DFT results

With r²SCAN+rVV10, we obtain for SBr₃Cl (Pmn2₁) a principal component of the electric field gradient at the sulfur site of 18.0 ×10²¹ V/m², an EFG asymmetry (S) of 0.88, an abs(CQ) for S of 30.2 MHz, a maximum sulfur nuclear quadrupole resonance (NQR) frequency of 16.9 MHz, a principal component of the electric field gradient at the chlorine site of 39.6 ×10²¹ V/m² and an EFG asymmetry (Cl) of 0.06. With DFT-PBEsol, we obtain for Mg₄S₂SeTe (P4/mmm) an atomic volume of 20 Å3/atom.